First-principles data

DFT-PBE run on Cu2ZnSnS4 (I-4) finished: unit cell volume (16 atoms) = 327.2 Å³
DFT-r2SCAN run on V3GaC (Cmcm, No. 63) finished: unit cell volume (Z = 4) = 239.8 Å³
DFT-r2SCAN run on Ti3ZrRu4 (C2/m, No. 12) finished: unit cell volume (32 atoms) = 485.1 Å³, volume per atom = 15.16 Å³
DFT-r2SCAN run on K4Ba4Ti3SnRu4O24 (P-43m, No. 215) finished: unit cell volume = 498.8 Å³, number of formula units Z = 1
WC run on LiCdPO4 (I-4, No. 82) finished: unit cell volume = 188.3 Å³, number of atoms in the cell = 14
DFT-r2SCAN run on Ca5Mg3 (I4/mcm, No. 140) finished: unit cell volume = 1135 Å³, number of formula units Z = 4
SevenNet-0 (machine-learned potential) run on FeMnAl2 (P4/mmm) finished: unit cell volume (Z = 1) = 48.59 Å³
BEEF-vdW run on NbNiSi (Pnma, No. 62) finished: unit cell volume (12 atoms) = 164.0 Å³, volume per atom = 13.67 Å³
DFT-PBEsol run on NiCu (C2) finished: unit cell volume = 172.7 Å³, number of atoms in the cell = 16, volume per atom = 10.79 Å³
DFT-PBEsol run on PbZrO3 (Amm2) finished: unit cell volume (Z = 2) = 144.8 Å³
MACE-MPA-0 (machine-learned potential) run on BaSrZrPbO6 (P4_2/mmc, No. 131) finished: unit cell volume (Z = 2) = 311.7 Å³
DFT-r2SCAN run on Dy5Pd2Al (I4/mcm) finished: unit cell volume = 800.0 Å³, number of atoms in the cell = 32
DFT-PBE run on HfWCN (P3m1) finished: unit cell volume = 45.08 Å³, number of formula units Z = 1
DFT (LDA) run on A15 V3Sb finished: unit cell volume = 113.0 Å³, number of atoms in the cell = 8
r²SCAN+rVV10 run on Rb2PtC2 (P-3m1, No. 164) finished: unit cell volume = 128.2 Å³, number of formula units Z = 1, volume per atom = 25.63 Å³
DFT-r2SCAN run on Fe5Ga2B2 (Cmce, No. 64) finished: unit cell volume (Z = 4) = 390.2 Å³, volume per atom = 10.84 Å³